Calculated properties

Ni₅Sc (F4̄3m) by r²SCAN => G 86.9 GPa, Young's modulus E 224 GPa, transverse contraction ratio 0.29, density ρ 7.69 g/cc, modulus of hydrostatic compression 175 GPa, universal elastic anisotropy (AU) 0.06
YGe₂Si₆O (R3̄m) by r²SCAN => G 66 GPa, Young's modulus E 162 GPa
In₃SeS₃ (I4̄3m) by r²SCAN => G 28.1 GPa, Young's modulus E 71.7 GPa, transverse contraction ratio 0.28, density ρ 5.30 g/cc, modulus of hydrostatic compression 53.5 GPa, universal elastic anisotropy (AU) 0.00
CrRb₂O₃ (P2₁/m) by r2SCAN+U => G 16 GPa, Young's modulus E 41 GPa
SrCa₆O₁₇P₄ (R3̄m) by r²SCAN => G 47.5 GPa, Young's modulus E 123 GPa, transverse contraction ratio 0.29, density ρ 3.36 g/cc, modulus of hydrostatic compression 99.4 GPa, universal elastic anisotropy (AU) 0.75
Mn₅CrV₄ (P4/mmm) by r²SCAN => G 77.9 GPa, Young's modulus E 182 GPa, transverse contraction ratio 0.17, density ρ 6.52 g/cc, modulus of hydrostatic compression 92.0 GPa, universal elastic anisotropy (AU) 0.04
Bi3Se4Br (C2/m) by r2SCAN+rVV10 => G 16.2 GPa, Young's modulus E 42.1 GPa, transverse contraction ratio 0.30, density ρ 7.37 g/cc, modulus of hydrostatic compression 33.5 GPa, universal elastic anisotropy (AU) 0.74
Ca₂GeAs₂ (P2₁/c) by r²SCAN => G 29.0 GPa, Young's modulus E 72.2 GPa, transverse contraction ratio 0.24, density ρ 4.12 g/cc, modulus of hydrostatic compression 47.0 GPa, universal elastic anisotropy (AU) 0.60